With PET-MAD-S 1.6 (machine-learned potential), we obtain for Hf₂Ti₃SiCN₃ [Imm2, #44] a unit cell volume (20 atoms) of 256.9 Å³.
With GGA-PBEsol, we obtain for BaSrCaTeO₆ [Cm, #8] a unit cell volume (Z = 2) of 285.5 Å³.